First-principles data

| compound | symmetry | functional | result |
|---|---|---|---|
| Na₆ZnTl₂ | C2/m | DFT (PBE) | unit cell volume (18 atoms) 542.5 Å³ |
| CaZnO₂ | I4₁/amd | DFT (PBEsol) | unit cell volume (16 atoms) 187.9 Å³; volume per atom 11.74 Å³ |
| MgHg₃Te₄ | P4̄3m | SG4 | unit cell volume (8 atoms) 273.8 Å³ |
| Pt₅ZnSe | P4/mmm | r²SCAN+rVV10 | unit cell volume 110.8 Å³; number of formula units Z 1 |
| Al₃InP₄ | P4̄3m | GFN1-xTB (tight binding) | unit cell volume 181.1 Å³; number of atoms in the cell 8 |
| Pb₂MnB₂O₆ | P2₁/c | PBE+U | unit cell volume 306.2 Å³; number of formula units Z 2 |
| LiBe5H11 | P21/c | r2SCAN meta-GGA | unit cell volume (Z = 4) 543.3 Å³; volume per atom 7.990 Å³ |
| SrMnOsO₄ | I4mm | DFT (PBEsol) | unit cell volume 176.6 Å³; number of atoms in the cell 14 |
| Sr₂Ca₄Bi₃O₂ | I4/mmm | r²SCAN+rVV10 | unit cell volume 597.1 Å³; number of atoms in the cell 22; volume per atom 27.14 Å³ |
| AlCu | P1̄ | SevenNet-0 (machine-learned potential) | unit cell volume 140.0 Å³; number of formula units Z 5 |
| Bi₂AsN | P4/mmm | PET-OMat-S (machine-learned potential) | unit cell volume (4 atoms) 90.59 Å³ |
| Rb₃ScCl₆ | R3̄ | HSE06 hybrid DFT | unit cell volume (hexagonal axes, 30 atoms) 1017 Å³ |
| LiSrRuF₆ | P312 | r2SCAN meta-GGA | unit cell volume (Z = 1) 126.2 Å³ |
| CaPdAgPb₂ | I4̄m2 | rMS-RPBEl | unit cell volume 261.7 Å³; number of formula units Z 2 |
| Pt₃Au₈ | C2/m | EAM (force field) | unit cell volume 359.1 Å³; number of atoms in the cell 22 |
| LiSr₄In₃ | R3̄m | r²SCAN+rVV10 | unit cell volume (hexagonal axes) 802.3 Å³; number of formula units Z 3 |
| UNSe | P4/nmm | r2SCAN meta-GGA | unit cell volume 104.3 Å³; number of formula units Z 2 |
| SrSn₂O₅ | Pbam | r²SCAN+rVV10 | unit cell volume 441.6 Å³; number of atoms in the cell 32 |
| Cs₃Tl₃CdBr₈ | R3̄m | r²SCAN+rVV10 | unit cell volume (hexagonal axes, 45 atoms) 1891 Å³ |
| Sr₇Al₁₆GeSi₁₆O₆₄ | P1 | r2SCAN meta-GGA | unit cell volume (104 atoms) 1415 Å³; volume per atom 13.61 Å³ |
| lithium thiophosphate (Li₃PS₄) | I4̄2m | r2SCAN meta-GGA | unit cell volume (Z = 2) 312.6 Å³; volume per atom 19.54 Å³ |
| Mo₂GeB₂ | P4/mbm | r2SCAN meta-GGA | unit cell volume (Z = 2) 109.7 Å³; volume per atom 10.97 Å³ |
| orthorhombic holmium nickelate | - | DFT (PBE) | unit cell volume 213.4 Å³; number of atoms in the cell 20; volume per atom 10.67 Å³ |
| SnSi7 | P3m1 | MS-B86bl | unit cell volume 175.6 Å³; number of formula units Z 1 |